[r²SCAN+U+rVV10] Mg5VCl12 in C2/m: paramagnetic Curie–Weiss temperature = -3.9 K
[r2SCAN] InRh3V2 in P4/mmm, tetragonal: paramagnetic Curie–Weiss temperature = 274 K
[r²SCAN+U] manganese tantalate in P42/mnm, tetragonal: paramagnetic Curie–Weiss temperature = -18 K [expt.: MnTa2O6 (Pbcn): Curie-Weiss temperature -22 K (ceramic, Curie-Weiss fit 90-300 K)]
[r2SCAN] Ba3F10Nb in Cmcm, orthorhombic: paramagnetic Curie–Weiss temperature = -0.23 K
[r²SCAN+U] F8Na6Ni in Fm-3m, cubic: paramagnetic Curie–Weiss temperature = -1.1 K
[r2SCAN] double perovskite GdO6RuSr2: paramagnetic Curie–Weiss temperature = -110 K
[r²SCAN+U] FeK2O8P2 in P-3, trigonal: paramagnetic Curie–Weiss temperature = 149 K
[r²SCAN+U+rVV10] CuBr2·4H2O in P21/c: paramagnetic Curie–Weiss temperature = -13 K
[r2SCAN] YFe2SiP in I4mm (remark: With all its spins parallel, the crystal lies 16 meV per spin above this order in r2SCAN, which is far less than in the model. So its spins don't follow the model, and none of these values can be relied on): paramagnetic Curie–Weiss temperature = -312 K
[r2SCAN] C3H10Mn2N2Se2 in Cmc21, orthorhombic: paramagnetic Curie–Weiss temperature = -573 K
[r2SCAN] IrMnO6Sr in P312, trigonal: paramagnetic Curie–Weiss temperature = -607 K, minimum spin-wave velocity = 9.8 km/s
[r²SCAN+U] perovskite iron(II) titanate in Pnma, orthorhombic: paramagnetic Curie–Weiss temperature = -95 K [expt.: FeTiO3 (ilmenite, R-3): Curie-Weiss temperature 17 K]
[r²SCAN+U] F6VZn in P-1, triclinic: paramagnetic Curie–Weiss temperature = 2.6 K
[r²SCAN+U] CrF4Mn in P21/c, monoclinic: paramagnetic Curie–Weiss temperature = -7.8 K
[r2SCAN] TlTi5Se8 in C2/m: paramagnetic Curie–Weiss temperature = 370 K
[r²SCAN+rVV10] CsRuH2Cl8 in C2/m: paramagnetic Curie–Weiss temperature = -109 K
[r2SCAN] Sr2YReO6 in P21/c: paramagnetic Curie–Weiss temperature = -8.0 K
[r2SCAN] AlBiIrO6 in P-31c, trigonal: paramagnetic Curie–Weiss temperature = -514 K